Calculated properties

amorphous iron-niobium-boron (60 at.% Fe, 15 at.% Nb and 25 at.% B) was studied in r2SCAN meta-GGA (remark: a learned potential made the glass), where its harmonic phonon specific heat at 100 K equals 0.211 kJ/(kg K), its harmonic phonon specific heat at 150 K equals 0.301 kJ/(kg K), its harmonic phonon specific heat at 200 K equals 0.357 kJ/(kg K), its harmonic phonon specific heat at 250 K equals 0.394 kJ/(kg K), its harmonic phonon specific heat at 300 K equals 0.418 kJ/(kg K) and its harmonic phonon specific heat at 400 K equals 0.448 kJ/(kg K). amorphous Sb16Te64Se20 was studied in r2SCAN+rVV10 (remark: a learned potential made the glass), where its harmonic phonon specific heat at 500 K equals 0.211 kJ/(kg K) and its harmonic phonon specific heat at 600 K equals 0.212 kJ/(kg K).